DFT results

Boltzmann equation in r²SCAN+rVV10 gives MgCN$_2$ (space group R$\bar{3}$m, #166) a proportion of κ$_L$ due to wave-like phonon tunnelling at 300 K (Boltzmann equation, r2SCAN) of 1.23 %, a lattice thermal conductivity anisotropy ratio κ$_{max}$/κ$_{min}$ at 300 K (BTE, r2SCAN) of 1.09, a minimum principal component of κ$_{ph}$(300 K) from the BTE at the r²SCAN level of 25.35 W/m·K, a mean phonon Γ/ω at 300 K (r2SCAN BTE) of 1.12 % and a direction-averaged lattice thermal conductivity κ$_L$ at 300 K from dispersion-corrected r2SCAN of 26.1 W/m·K.

Boltzmann equation in r²SCAN predicts that MgGeN$_2$ (space group I$\bar{4}$2d, #122) has a proportion of κ$_L$ due to wave-like phonon tunnelling at 300 K (Boltzmann equation, r2SCAN) of 1.00 %, a lattice thermal conductivity anisotropy ratio κ$_{max}$/κ$_{min}$ at 300 K (BTE, r2SCAN) of 1.08, a minimum principal component of κ$_{ph}$(300 K) from the BTE at the r²SCAN level of 65.59 W/m·K, a mean phonon Γ/ω at 300 K (r2SCAN BTE) of 0.40 % and an average lattice thermal conductivity at 300 K (r2SCAN) of 67.4 W/m·K.

In the lab, Cu2S (phase not stated) shows a thermal conductivity of 0.00418 W/(cm K), or 0.418 W/(m K) (293.2 K). Boltzmann equation in r²SCAN+rVV10 predicts that Cu2S (space group P43212) has a proportion of κ$_L$ due to wave-like phonon tunnelling at 300 K (Boltzmann equation, r2SCAN) of 18.70 %, a ratio of the largest to the smallest principal lattice thermal conductivity at 300 K in r2SCAN with van der Waals interactions of 1.31, a vdW-corrected r2SCAN phonon thermal conductivity κ$_{ph}$ in the direction of poorest heat conduction at 300 K of 1.01 W/m·K, a mean fractional phonon linewidth ⟨Γ/ω⟩ at T = 300 K from vdW-corrected r²SCAN of 5.7 % and an orientation-averaged phonon thermal conductivity at 300 K from r²SCAN Boltzmann transport calculations of 1.22 W/m·K.

Boltzmann equation in r²SCAN gives Al$_2$GeSe (space group I$\bar{4}$2d, #122) a proportion of κ$_L$ due to wave-like phonon tunnelling at 300 K (Boltzmann equation, r2SCAN) of 1.10 %, a lattice thermal conductivity anisotropy ratio κ$_{max}$/κ$_{min}$ at 300 K (BTE, r2SCAN) of 1.06, a minimum principal component of κ$_{ph}$(300 K) from the BTE at the r²SCAN level of 21.74 W/m·K, a r2SCAN average phonon linewidth-to-frequency ratio at 300 K of 0.8 % and an average lattice thermal conductivity at 300 K (r2SCAN) of 22.6 W/m·K.

Boltzmann equation in r²SCAN+rVV10 gives La$_4$Te$_7$ (space group P$\bar{4}$2m, #111) a proportion of κ$_L$ due to wave-like phonon tunnelling at 300 K (Boltzmann equation, r2SCAN) of 5.79 % and a mean phonon Γ/ω at 300 K (r2SCAN BTE) of 0.91 %.

Boltzmann equation in r²SCAN predicts that BaSb2O6 (space group P-31m) has a proportion of κ$_L$ due to wave-like phonon tunnelling at 300 K (Boltzmann equation, r2SCAN) of 2.28 %, a lattice thermal conductivity anisotropy ratio κ$_{max}$/κ$_{min}$ at 300 K (BTE, r2SCAN) of 2.67, a minimum principal component of κ$_{ph}$(300 K) from the BTE at the r²SCAN level of 3.98 W/m·K, a mean phonon Γ/ω at 300 K (r2SCAN BTE) of 0.92 % and an average lattice thermal conductivity at 300 K (r2SCAN) of 8.42 W/m·K.

Boltzmann equation in r²SCAN gives Cs$_4$ZnGa$_2$SnTe$_8$ (space group P2, #3) a proportion of κ$_L$ due to wave-like phonon tunnelling at 300 K (Boltzmann equation, r2SCAN) of 30.89 %, a lattice thermal conductivity anisotropy ratio κ$_{max}$/κ$_{min}$ at 300 K (BTE, r2SCAN) of 3.13, a minimum principal component of κ$_{ph}$(300 K) from the BTE at the r²SCAN level of 0.20 W/m·K, a mean phonon Γ/ω at 300 K (r2SCAN BTE) of 6.15 % and an average lattice thermal conductivity at 300 K (r2SCAN) of 0.35 W/m·K.

Boltzmann equation in r²SCAN+rVV10 gives Cu$_3$NbTe$_2$Se$_2$ (space group Cmm2, #35) a proportion of κ$_L$ due to wave-like phonon tunnelling at 300 K (Boltzmann equation, r2SCAN) of 0.84 %, a lattice thermal conductivity anisotropy ratio κ$_{max}$/κ$_{min}$ at 300 K (BTE, r2SCAN) of 1.06, a minimum principal component of κ$_{ph}$(300 K) from the BTE at the r²SCAN level of 5.19 W/m·K, a mean fractional phonon linewidth ⟨Γ/ω⟩ at T = 300 K from vdW-corrected r²SCAN of 1.2 % and a direction-averaged lattice thermal conductivity κ$_L$ at 300 K from dispersion-corrected r2SCAN of 5.37 W/m·K.

Boltzmann equation in r²SCAN gives stannite CuZn$_2$GaS$_4$ a proportion of κ$_L$ due to wave-like phonon tunnelling at 300 K (Boltzmann equation, r2SCAN) of 1.34 %, a κ$_{ph}$ anisotropy (most conductive over least conductive direction) at T = 300 K in r2SCAN of 1.06, a r2SCAN phonon thermal conductivity κ$_{ph}$ in the direction of poorest heat conduction at 300 K of 15.87 W/m·K, a r2SCAN average phonon linewidth-to-frequency ratio at 300 K of 2.3 % and an orientation-averaged phonon thermal conductivity at 300 K from r²SCAN Boltzmann transport calculations of 16.18 W/m·K.

Boltzmann equation in r²SCAN predicts that Cu2InBS4 (space group I-4) has a proportion of κ$_L$ due to wave-like phonon tunnelling at 300 K (Boltzmann equation, r2SCAN) of 3.43 %, a lattice thermal conductivity anisotropy ratio κ$_{max}$/κ$_{min}$ at 300 K (BTE, r2SCAN) of 1.03, a minimum principal component of κ$_{ph}$(300 K) from the BTE at the r²SCAN level of 4.26 W/m·K, a r2SCAN average phonon linewidth-to-frequency ratio at 300 K of 3.6 % and an average lattice thermal conductivity at 300 K (r2SCAN) of 4.34 W/m·K.

Boltzmann equation in r²SCAN+rVV10 gives AgCuGa$_2$Te$_2$Se$_2$ (space group C2, #5) a proportion of κ$_L$ due to wave-like phonon tunnelling at 300 K (Boltzmann equation, r2SCAN) of 4.47 %, a lattice thermal conductivity anisotropy ratio κ$_{max}$/κ$_{min}$ at 300 K (BTE, r2SCAN) of 1.31, a minimum principal component of κ$_{ph}$(300 K) from the BTE at the r²SCAN level of 1.92 W/m·K, a mean phonon Γ/ω at 300 K (r2SCAN BTE) of 2.95 % and a direction-averaged lattice thermal conductivity κ$_L$ at 300 K from dispersion-corrected r2SCAN of 2.21 W/m·K.

In the lab, AgGaTe2 (I-42d) shows a thermal conductivity of 1 W/(m K) (chalcopyrite, 300 K). Boltzmann equation in r²SCAN+rVV10 gives chalcopyrite AgGaTe$_2$ a proportion of κ$_L$ due to wave-like phonon tunnelling at 300 K (Boltzmann equation, r2SCAN) of 5.75 %, a lattice thermal conductivity anisotropy ratio κ$_{max}$/κ$_{min}$ at 300 K (BTE, r2SCAN) of 1.04, a vdW-corrected r2SCAN phonon thermal conductivity κ$_{ph}$ in the direction of poorest heat conduction at 300 K of 1.53 W/m·K, a mean phonon Γ/ω at 300 K (r2SCAN BTE) of 3.32 % and an orientation-averaged phonon thermal conductivity at 300 K from r²SCAN Boltzmann transport calculations of 1.57 W/m·K.